Computed values

DFT-HSE06 gives orthorhombic MgHg$_{3}$Se$_{4}$ [#38] (remark: doubtful: it includes the strain energy of another functional's geometry) a ΔE relative to the I$\bar{4}$2m configuration of 1.240 meV/atom.

DFT (LDA) gives orthorhombic AgCd$_{2}$GaO$_{4}$ [#39] (remark: doubtful: it includes the strain energy of another functional's geometry) a ΔE relative to the I$\bar{4}$2m configuration of 24.52 meV/atom.